Calculated properties

[r2SCAN+rVV10] a-Ge7As25Sb6Te62 (remark: a learned potential made the glass): mass density (ρ) = 5.469 g/cm^3, E-modulus = 20.444 GPa, mean coordination number = 2.590, avg. bond length = 2.708 Å, energy of formation from the elements = 0.087 eV atom⁻¹
[r2SCAN+rVV10] HfSiF8 (space group P21, monoclinic): calculated density = 4.36 g/cm^3, signed distance to the hull of all other phases (positive above) = 49 meV/atom, atomization energy per atom = 5.57 eV atom⁻¹
[r2SCAN+rVV10] ZnSb2O3Cl2 (space group Pnma, orthorhombic): calculated density = 4.69 g/cm^3
[r2SCAN+rVV10] a-(In2O3)0.721(ZnO)0.198(Al2O3)0.081 (remark: a learned potential made the glass): mass density (ρ) = 6.502 g/cm^3, E-modulus = 113.138 GPa, average cation coordination = 5.370, avg. bond length = 2.115 Å, energy of formation from the elements = -1.891 eV atom⁻¹
[r²SCAN] CuHfF6 (space group C2/m, monoclinic): calculated density = 4.72 g/cm^3
[r²SCAN] Sr2Ag3In4Al (space group P-4m2, tetragonal): calculated density = 6.49 g/cm^3
[r2SCAN+rVV10] a-(SiO2)0.93(Li2O)0.07 (remark: a learned potential made the glass): mass density (ρ) = 2.242 g/cm^3, E-modulus = 64.901 GPa, average cation coordination = 3.897, avg. bond length = 1.658 Å, energy of formation from the elements = -2.929 eV atom⁻¹
[r²SCAN] BaNdAlO4 (space group P212121, orthorhombic): calculated density = 6.12 g/cm^3, signed distance to the hull of all other phases (positive above) = -4 meV/atom
[r2SCAN+rVV10] Cu2Se3 (space group P2/m, monoclinic): calculated density = 6.13 g/cm^3, signed distance to the hull of all other phases (positive above) = 17 meV/atom, atomization energy per atom = 3.42 eV atom⁻¹, total DOS at the Fermi energy = 0.42 per eV per atom
[r2SCAN+rVV10] a-Ag8Sb5Te87 (remark: a learned potential made the glass): mass density (ρ) = 6.096 g/cm^3, E-modulus = 23.3 GPa, mean coordination number = 2.78, avg. bond length = 2.877 Å, energy of formation from the elements = 0.0949 eV atom⁻¹
[r2SCAN+U] MnFeF5 (space group P21/c, monoclinic): calculated density = 3.73 g/cm^3, signed distance to the hull of all other phases (positive above) = 17 meV/atom
[BEEF-vdW] La2Sn2Te (space group I4/mmm, tetragonal): calculated density = 6.59 g/cm^3, signed distance to the hull of all other phases (positive above) = 23 meV/atom, total DOS at the Fermi energy = 0.62 per eV per atom
[r²SCAN] Sc3InO2 (space group Pmmn, orthorhombic): calculated density = 4.34 g/cm^3, signed distance to the hull of all other phases (positive above) = 74 meV/atom, atomization energy per atom = 5.66 eV atom⁻¹, total DOS at the Fermi energy = 0.32 per eV per atom
[r²SCAN] CdO (space group Cmc21): calculated density = 6.473 g/cm^3, average nearest-neighbor distance ⟨dNN⟩ = 2.200 Å, mean bond length at the O site for 4-fold coordination = 2.207 Å; vs lab value: CdO (rock salt, Fm-3m): density 8.2386 g/cm³ (300 K, X-ray density)
[r²SCAN] ordered Mg0.4Zn0.6Se0.2S0.8 (space group I-4m2, tetragonal): calculated density = 3.51 g/cm^3, signed distance to the hull of all other phases (positive above) = 41 meV/atom, atomization energy per atom = 3.41 eV atom⁻¹
[r²SCAN] LiLa2Ge4Si2 (space group Cmmm, orthorhombic): calculated density = 5.44 g/cm^3